DFT results

[PBEsol] orthorhombic Cd1 Ga2 O4 in Imma: unit cell volume = 318.6 Å³, number of atoms in the cell = 28
[PBEsol+D4+SOC] orthorhombic Al4 As1 P1 Sb2 in Pmm2: unit cell volume = 197.6 Å³, number of atoms in the cell = 8
[LDA] scheelite-type SrMoO4: unit cell volume (Z = 4) = 329.0 Å³, volume per atom = 13.71 Å³
[r2SCAN] rhombohedral H1 In1 S2 in R3m: unit cell volume (hexagonal axes) = 254.3 Å³, number of atoms in the cell = 12
[r2SCAN] CoPt3Ni2Cu2Al8 in I4mm: unit cell volume = 418.3 Å³, number of formula units Z = 2
[PET-OMat-S (machine-learned potential)] cubic Al1 Y3 in Pm-3m: unit cell volume (Z = 1) = 109.3 Å³
[PBEsol] hexagonal Cr1 Ni1 P1 in P-62m: unit cell volume (9 atoms) = 98.00 Å³
[r2SCAN] orthorhombic As1 Eu1 Li1 in Pnma: unit cell volume = 262.8 Å³, number of atoms in the cell = 12
[r2SCAN+rVV10] rhombohedral As1 Sc1 Se2 Te1 in R3m: unit cell volume (hexagonal axes, 15 atoms) = 375.1 Å³
[r2SCAN] tetragonal In5 Mg1 Pd1 in P4/mmm: unit cell volume (7 atoms) = 162.0 Å³
[HSE06] BAl2P2As in P3m1: unit cell volume (12 atoms) = 218.3 Å³
[r2SCAN+D3] triclinic H6 N3 Y1 in P-1: unit cell volume (20 atoms) = 220.2 Å³